Compound, Space group, Method, Result
W2Al, P-3m1, DFT (r2SCAN), worst-axis ρ_0λ 11.7 ×10⁻¹⁶ Ω m²
AgPd2Rh3Se8, R3m, DFT (r2SCAN), worst-axis ρ_0λ 29.8 ×10⁻¹⁶ Ω m²
TaNbAu4, Cmmm, DFT (r2SCAN), worst-axis ρ_0λ 12.4 ×10⁻¹⁶ Ω m²
V6W5Ru, Immm, DFT (r2SCAN), worst-axis ρ_0λ 9.51 ×10⁻¹⁶ Ω m²
CaPdGa2Ge, Imm2, DFT (r2SCAN), worst-axis ρ_0λ 17.6 ×10⁻¹⁶ Ω m²
Ca2AuGa4Al3, P-4m2, DFT (r2SCAN), worst-axis ρ_0λ 76.4 ×10⁻¹⁶ Ω m²
Li2CaSi, Pmmn, DFT (r2SCAN), worst-axis ρ_0λ 188 ×10⁻¹⁶ Ω m²
Cr3RhTe8, R-3m, r²SCAN+rVV10, worst-axis ρ_0λ 44.4 ×10⁻¹⁶ Ω m²; current spin polarisation P 14 %